When orthorhombic Bi$_2$S$_3$ is calculated with r²SCAN, the cell volume V (Z = 4) is 521.2 Å³ and the volume per atom is 26.06 Å³.
When In$_3$AlN$_4$ (R3m) is calculated with HISS, the cell volume V (hexagonal axes, 24 atoms) is 333.4 Å³.
When AuRhO2 (P63/mmc) is calculated with N12, the cell volume V is 100.5 Å³ and the number of atoms in the cell is 8.
When ScMnC$_2$ (P4/nmm) is calculated with PBEsol, the cell volume V (Z = 2) is 80.41 Å³.
When HfTl (P$\bar{3}$m1) is calculated with r²SCAN, the cell volume V is 149.6 Å³ and the number of atoms in the cell is 6.
When ZrInZn2 (I-4m2) is calculated with HSE06, the cell volume V (Z = 2) is 152.3 Å³.
We ran PBE on LaOsB (P4/nmm) and found that its cell volume V (Z = 2) is 129.0 Å³.
When BiIF2 (P-3m1) is calculated with r2SCAN+rVV10, the cell volume V is 91.36 Å³ and the number of formula units Z is 1.
We ran r²SCAN on NaNi$_3$AlO$_5$ (P2/m) and found that its cell volume V is 185.6 Å³ and its number of formula units Z is 2.
We ran SevenNet-0 (machine-learned potential) on ErCuAl (P$\bar{6}$2m) and found that its cell volume V (9 atoms) is 167.8 Å³.
We ran r²SCAN on Mn$_2$Pd$_8$S (Immm) and found that its cell volume V is 333.7 Å³, its number of formula units Z is 2 and its volume per atom is 15.17 Å³.
We ran PBEsol on NbP (I4$_1$md) and found that its cell volume V is 124.3 Å³ and its number of formula units Z is 4.
When Hf$_3$GaC$_2$ (P6$_3$/mmc) is calculated with r²SCAN, the cell volume V is 359.3 Å³ and the number of formula units Z is 4.
We ran SCAN+rVV10 on CaSnCl$_6$ (R$\bar{3}$) and found that its cell volume V (hexagonal axes, 24 atoms) is 616.2 Å³.
When AgCd$_2$AlSe$_4$ (I$\bar{4}$2m) is calculated with r²SCAN, the cell volume V is 427.1 Å³ and the number of atoms in the cell is 16.
We ran PET-OMAD-S (machine-learned potential) on Cs$_4$CuHgAs$_2$ (C2/m) and found that its cell volume V is 559.8 Å³ and its number of atoms in the cell is 16.